DFT results

Ca3Co4Sn4 [I-43m] by DFT (r2SCAN) → D(E<sub>F</sub>) 0.78 per eV per atom
orthorhombic PtRuFeNb [Pmmm] by DFT (r2SCAN) → D(E<sub>F</sub>) 0.46 per eV per atom
tetragonal RhNi<sub>2</sub>MgB [P4/mmm] by DFT (r2SCAN) → D(E<sub>F</sub>) 0.071 per eV per atom
HfReSi [P-62m] by DFT (r2SCAN) → D(E<sub>F</sub>) 0.22 per eV per atom
monoclinic Sn<sub>2</sub>Ag<sub>4</sub>Ba<sub>3</sub> [C2/m] by DFT (r2SCAN) → D(E<sub>F</sub>) 0.48 per eV per atom
Y2RhAs2 [P63/mmc] by DFT (r2SCAN) → D(E<sub>F</sub>) 0.56 per eV per atom
MnPd2Te3 [C2/m] by DFT (r2SCAN) → D(E<sub>F</sub>) 0.58 per eV per atom
monoclinic Ir<sub>3</sub>Ni<sub>2</sub>Co<sub>4</sub> [C2/m] by DFT (r2SCAN) → D(E<sub>F</sub>) 1.00 per eV per atom
monoclinic Ga<sub>5</sub>Zn<sub>2</sub>Sc<sub>4</sub> [P2/m] by DFT (r2SCAN) → D(E<sub>F</sub>) 0.64 per eV per atom
orthorhombic Sn<sub>2</sub>LaTe<sub>4</sub> [Cmcm] by r²SCAN+rVV10 → D(E<sub>F</sub>) 0.47 per eV per atom
tetragonal SnAu<sub>2</sub>Tm<sub>2</sub> [P4<sub>2</sub>/mnm] by DFT (r2SCAN) → D(E<sub>F</sub>) 0.27 per eV per atom
tetragonal SnRh<sub>6</sub>V [P4/mmm] by DFT (r2SCAN) → D(E<sub>F</sub>) 0.59 per eV per atom
monoclinic InAu<sub>2</sub>Ca<sub>8</sub> [C2/m] by DFT (r2SCAN) → D(E<sub>F</sub>) 0.58 per eV per atom
Ca2PtInO6 [P21/c] by DFT (r2SCAN) → D(E<sub>F</sub>) 0.43 per eV per atom
orthorhombic CoVZr [Amm2] by DFT (r2SCAN) → D(E<sub>F</sub>) 0.83 per eV per atom
Zr5IrZn4 [P4/mmm] by DFT (r2SCAN) → D(E<sub>F</sub>) 0.41 per eV per atom
orthorhombic Ga<sub>8</sub>Rh<sub>3</sub>Dy<sub>3</sub> [Immm] by DFT (r2SCAN) → D(E<sub>F</sub>) 0.51 per eV per atom
monoclinic GaCoLa<sub>2</sub> [P2<sub>1</sub>/m] by DFT (r2SCAN) → D(E<sub>F</sub>) 0.89 per eV per atom
tetragonal Mg<sub>4</sub>Ba<sub>2</sub>Ge<sub>3</sub>Si [P-4m2] by DFT (r2SCAN) → D(E<sub>F</sub>) 0.24 per eV per atom
Y3Sn7 [Cmmm] by DFT (r2SCAN) → D(E<sub>F</sub>) 0.33 per eV per atom
tetragonal InRh<sub>4</sub>Mg<sub>2</sub>Ge [P4/mmm] by DFT (r2SCAN) → D(E<sub>F</sub>) 0.20 per eV per atom
Sr3Mg11 [Immm] by DFT (r2SCAN) → D(E<sub>F</sub>) 0.55 per eV per atom
orthorhombic Pt<sub>3</sub>PdFe<sub>2</sub> [Fddd] by DFT (r2SCAN) → D(E<sub>F</sub>) 0.53 per eV per atom
NbPdAuZn [P4mm] by DFT (r2SCAN) → D(E<sub>F</sub>) 0.48 per eV per atom